| Formula | Symmetry | Theory | Result | expt. |
|---|---|---|---|---|
| SrPb3 | Pm-3m | r²SCAN | energy of formation -0.45 eV/atom | - |
| potassium triiodide (KI3) | #2 | PBE | density 2.88 g/cm³; energy above competing phases 1 meV/atom; cohesive energy 1.96 eV/atom | - |
| lithium manganese nitride Li2MnN2 | #72 | r²SCAN+rVV10 | computed band gap 0.57 eV | - |
| Na3NbO4 | I-42m | r²SCAN | density 2.95 g/cm³; cohesive energy 5.00 eV/atom | Na3NbO4 (monoclinic, C2/m): density = 3.84 g/cm³ |